Simulation summary

BaLaFeMoO6 in P21/m; r2SCAN+U; net magnetic moment per formula unit: 0.00 μB
Cd2OS in Pna21; r2SCAN+U; net magnetic moment per formula unit: 0.00 μB
Y<sub>2</sub>Fe<sub>2</sub>O<sub>5</sub>F<sub>2</sub> in I4<sub>1</sub>/amd; r²SCAN; net magnetic moment per formula unit: 0.00 μB
Li2Ba2OTe2 in I4/mmm; r2SCAN+rVV10; net magnetic moment per formula unit: 0.00 μB
TiNbCoAl<sub>3</sub> in Amm2; r²SCAN (remark: another spin order may be lower); net magnetic moment per formula unit: 1.63 μB
ScNbO<sub>4</sub> in I4<sub>1</sub>/a; r²SCAN; net magnetic moment per formula unit: 0.00 μB
Tl<sub>2</sub>TeBr<sub>6</sub> in I4/m; r²SCAN; net magnetic moment per formula unit: 0.00 μB
LiMn<sub>2</sub>FeO<sub>4</sub> in Pmn2<sub>1</sub>; r²SCAN; net magnetic moment per formula unit: 5.00 μB
Ca<sub>3</sub>Co<sub>4</sub>Ge<sub>4</sub> in I-43m; r²SCAN; net magnetic moment per formula unit: 0.00 μB
Mn8N in Fm-3m; BEEF-vdW (remark: doubtful); net magnetic moment per formula unit: 0.5 μB
Fe<sub>2</sub>Co<sub>3</sub>Ga in C2/m; GGA-PBEsol (remark: another spin order may be lower); net magnetic moment per formula unit: 9.50 μB
ZrVSnS<sub>6</sub> in P3m1; rev-vdW-DF2 (remark: another spin order may be lower); net magnetic moment per formula unit: 1.01 μB
ScHfMo<sub>3</sub>C<sub>5</sub> in Pmn2<sub>1</sub>; r²SCAN; net magnetic moment per formula unit: 0.00 μB
MgIn<sub>2</sub>SnAs<sub>4</sub> in I-42m; r2SCAN+rVV10; net magnetic moment per formula unit: 0.00 μB
Hg<sub>3</sub>SiS<sub>2</sub>F<sub>6</sub> in P-3m1; r2SCAN+rVV10; net magnetic moment per formula unit: 0.00 μB
CdUF<sub>6</sub> in Fm-3m; r2SCAN+U; net magnetic moment per formula unit: 2.0 μB
Tl4BiO2F3 in P4/nmm; DFT-LDA; net magnetic moment per formula unit: 0.00 μB
Sb<sub>2</sub>O<sub>5</sub> in C2/c; r2SCAN+rVV10; net magnetic moment per formula unit: 0.00 μB
chalcopyrite CuBSe<sub>2</sub> in I-42d; HSEsol; net magnetic moment per formula unit: 0.00 μB
Fe<sub>2</sub>NiSn in F-43m; r2SCAN+rVV10 (remark: another spin order may be lower); net magnetic moment per formula unit: 5.59 μB
Ba<sub>2</sub>RuO<sub>2</sub>Se<sub>2</sub> in C2/m; HSE12s (remark: other calculations of this phase find no net moment); net magnetic moment per formula unit: 2.00 μB
Co<sub>2</sub>TeO<sub>6</sub> in P2; r2SCAN+U; net magnetic moment per formula unit: 0.00 μB
WO<sub>3</sub> in Pnma; GGA-PBE; net magnetic moment per formula unit: 0.00 μB
(SOCl2)(PO2Cl3) in P1; r2SCAN+D4; net magnetic moment per formula unit: 0.00 μB